DFT results

In6TeSe2S3 in P3m1 by MACE-MPA-0+D3(BJ) (machine-learned potential) => average volume per atom 29.4 Å3/atom
InCrSbO6 in P42nm by r²SCAN+U => conduction-band effective mass 7.60 m0
Sn2O(C4O4)·H2O in C2/m by r²SCAN+rVV10 shifted to the HSE06 gap => refractive index n along [100] at λ = 589 nm 1.89, n(589 nm, E ⊥ ab) 2.25, b-axis refractive index at 589 nm 2.32
CsBrF6 in R-3 by HSE06 hybrid DFT => calculated E_gap 5.26 eV